Computed values

OsNbO2(PO4)2 [P-1] by DFT-r2SCAN -> net moment 0.00 μB/formula unit
Sr₆Ca₃Sn₇Se₁₆ [Pm-3n] by r2SCAN+rVV10 -> total spin moment 0.00 μB/formula unit
Rb₄CdP₂ [R-3m] by r2SCAN+rVV10 -> net moment 0.00 μB/formula unit
Mn₃Ga₉Si [P6₃/mmc] by DFT-r2SCAN -> magnetic moment 0.00 μB per formula unit